First-principles data

formula; symmetry; method; result
KPCO; R3m; DFT (PBEsol); "volume of the unit cell (hexagonal axes) 317.5 Å³; number of atoms in the cell 12; volume per atom 26.46 Å³"
LuZr3; P4/mmm; AM05; "cell volume V 93.87 Å³; number of atoms in the cell 4"
BaSrSn2Se6; Imm2; DFT (r2SCAN); "unit cell volume 581.4 Å³; number of formula units Z 2"
Heusler TiCo2Al; Fm-3m; SevenNet-0 (machine-learned potential); volume of the conventional unit cell (16 atoms) 198.2 Å³
CdAgRhH6; F-43m; DFT (PBEsol); "unit cell volume 312.2 Å³; number of formula units Z 4"
phosphorus pentaselenide; P2_1/c; vdW-DF-cx; "conventional cell volume 695.2 Å³; number of formula units Z 4"
K2O2; Cmce; hybrid DFT (HSE06); unit cell volume (16 atoms) 305.6 Å³
K4ZnAsP; R3m; PET-OMat-S (machine-learned potential); unit cell volume (hexagonal axes, 21 atoms) 761.2 Å³